First-principles data

MgHgO2 (space group R-3m, #166); vdW-DF-C09; unit-cell volume (hexagonal axes): 161.1 Å³; number of atoms in the cell: 12; volume per atom: 13.42 Å³
SrBaSSe (space group R3m, #160); SevenNet-l3i5 (machine-learned potential); unit-cell volume (hexagonal axes, 12 atoms): 389.6 Å³
Li2Ge4Sb3 (space group R-3m, #166); PBEsol; unit-cell volume (hexagonal axes): 561.1 Å³; number of atoms in the cell: 27
Fe2P-type Pd2Ge; rVV10; unit-cell volume (9 atoms): 142.7 Å³
AuInHfF6 (space group P-1, #2); r2SCAN; unit-cell volume: 1033 Å³; number of atoms in the cell: 72; volume per atom: 14.35 Å³
CoAu3Sn4 (space group P-3m1); r2SCAN+rVV10; unit-cell volume (8 atoms): 165.6 Å³
GdScGe2O7 (space group C2, #5); r2SCAN; unit-cell volume (22 atoms): 291.5 Å³
Cu2MgSiSeS3 (space group Cm); r2SCAN+rVV10; unit-cell volume (Z = 2): 305.8 Å³
Sn4SiGe3 (space group P3m1); GFN1-xTB (tight binding); unit-cell volume: 224.7 Å³; number of formula units Z: 1
HgAu2GeTe3Se (space group Cm, #8); r2SCAN+rVV10; unit-cell volume: 466.6 Å³; number of formula units Z: 2
LuAuAg (space group I4mm, #107); MACE-MPA-0 (machine-learned potential); unit-cell volume: 121.3 Å³; number of formula units Z: 2
KCuSe (space group Cmcm, #63); PBEsol; unit-cell volume: 322.9 Å³; number of formula units Z: 4